Simulation summary

AsLiLu in P4/nmm by DFT (PBE) → total magnetic moment per formula unit 0.00 μB
CaGe3Ni3O12Si in R-3 by DFT (PBEsol) (remark: doubtful: the cell isn't fully relaxed) → total magnetic moment per formula unit 0.00 μB